First-principles data

At the Boltzmann equation in r²SCAN+U level, monoclinic copper monoxide (temperature: 100) (remark: without scattering by spins) shows an orientation-averaged phonon thermal conductivity at T = 100 K from r²SCAN+U Boltzmann transport calculations of 236.25 W/(m·K), a r2SCAN+U BTE phonon thermal conductivity κ<sub>ph</sub> in the direction of poorest heat conduction at 100 K of 133.23 W/(m·K) and a κ<sub>L</sub>,max/κ<sub>L</sub>,min at 100 K from the r²SCAN+U phonon BTE of 2.33.
At the HSE06+BSE level, thiocarbamide (CH<sub>4</sub>N<sub>2</sub>S) (P2<sub>1</sub>/c, no. 14) (pressurized to 4 GPa) shows a binding energy of the lowest zero-momentum exciton of 1.791 eV and a 589 nm refractive index with excitonic contributions included of 1.907. Experimentally, CH4N2S (P21/c) at ambient pressure has a refractive index of 1.546 (at 589 nm, least principal value, 298 K).
At the DFT (r2SCAN) level, MgPtIn (P-62m, no. 189) shows a bulk modulus B of 90 GPa.
At the r²SCAN+rVV10 level, Ag2Pt(NH3)4(C2O4)2 (P21/c) shows an oxygen 2p occupation number per atom of 4.6, a band center ε_2p − E<sub>VBM</sub> of occupied O states of -5.30 eV, a nitrogen 2p occupation number per atom of 4.3, a band center ε_2p − E<sub>VBM</sub> of occupied N states of -6.59 eV, a hydrogen 1s occupation number per atom of 0.4 and a band center ε_1s − E<sub>VBM</sub> of occupied H states of -8.01 eV.
At the DFT (r2SCAN) level, Ba<sub>2</sub>SrMg<sub>9</sub> (R-3m, no. 166) shows an average Ba Bader charge of 0.93 e, an average Sr Bader charge of 1.30 e and an average Mg Bader charge of -0.35 e.
According to DFT (r2SCAN), Fe<sub>5</sub>Ir (Cmmm, no. 65) has a magnetic moment at the Ir site of 0.75 Bohr magnetons.
At the DFT (r2SCAN) level, Zr<sub>6</sub>RuGa<sub>2</sub> (P-62m, no. 189) shows an elastic stiffness constant C<sub>11</sub> of 183 GPa, an elastic stiffness constant C<sub>12</sub> of 80.5 GPa, an elastic stiffness constant C<sub>13</sub> of 83.5 GPa, an elastic stiffness constant C<sub>33</sub> of 169 GPa and an elastic stiffness constant C<sub>44</sub> of 58.0 GPa.
According to hybrid DFT (HSE06), TlPb<sub>2</sub>LaSe<sub>4</sub> (P2/m, no. 10) has a computed lowest direct bandgap of 1.20 eV, a computed band gap including spin-orbit coupling of 0.63 eV and a computed spin-orbit-corrected direct band-gap energy of 0.74 eV.
At the DFT (r2SCAN) level, SrHfGeO<sub>5</sub> (C2/c, no. 15) shows a static dielectric constant κ of 16.
According to DFT (r2SCAN), Sc<sub>4</sub>Bi<sub>2</sub>AsSe (P2/m, no. 10) has an imaginary dielectric function ε<sub>2</sub> (interband only) at 0.5 eV of 5.8, an imaginary dielectric function ε<sub>2</sub> (interband only) at 0.75 eV of 9.4, an imaginary dielectric function ε<sub>2</sub> (interband only) at 1 eV of 11, an imaginary dielectric function ε<sub>2</sub> (interband only) at 1.25 eV of 13, an imaginary dielectric function ε<sub>2</sub> (interband only) at 1.5 eV of 13 and an imaginary dielectric function ε<sub>2</sub> (interband only) at 2 eV of 12.
At the SevenNet-l3i5 (machine-learned potential) level, In<sub>3</sub>Al<sub>2</sub>NSb<sub>4</sub> (Imm2, no. 44) shows a lowest optical phonon frequency at Γ (imaginary shown as negative) of 37.80 cm⁻¹.
At the DFT (r2SCAN) level, Sc<sub>4</sub>Ag<sub>2</sub>InGa (R-3m, no. 166) shows an imaginary dielectric function ε<sub>2</sub> (interband only) at 3 eV of 9.8 and an imaginary dielectric function ε<sub>2</sub> (interband only) at 5 eV of 7.5.
At the DFT (r2SCAN) level, tin-119 Mössbauer spectra of Zr<sub>5</sub>FeSn<sub>3</sub> (P6<sub>3</sub>/mcm, no. 193) shows a δ<sub>IS</sub> (Sn, rel. to CaSnO<sub>3</sub> or SnO<sub>2</sub>) of 1.71 mm/s, a Sn quadrupole splitting of 0.90 mm/s, a principal EFG component V<sub>zz</sub> at the Sn site of -10.1 ×10²¹ V/m² and an EFG asymmetry parameter η at the Sn site of 0.68.
At the DFT (r2SCAN) level, TaNbRu<sub>2</sub>Sb<sub>2</sub> (Pm, no. 6) shows an energy spacing of the two uppermost valence bands of 0.00 eV.
At the DFT (r2SCAN) level, NbFe<sub>4</sub>Si<sub>2</sub> (P4<sub>2</sub>/mnm, no. 136) shows an unscreened intraband plasma energy of 3.03 eV, a minimum unscreened plasma energy over polarizations of 2.83 eV, a position of the lowest plasmon resonance of 19.28 eV, a solar absorptance α<sub>s</sub> (opaque) of 42 %, a luminous transmittance T<sub>lum</sub> for a 10 nm thin film of 19 % and a spectral extent of optical hyperbolicity of 0.00 eV.
At the r²SCAN+rVV10 level, InSiSe3 (R-3) shows a mass density of 5.05 g/cm^3, a decomposition energy ΔE<sub>d</sub> (compound minus competing phases) of -53 meV/atom and a cohesive energy of 3.73 eV atom⁻¹.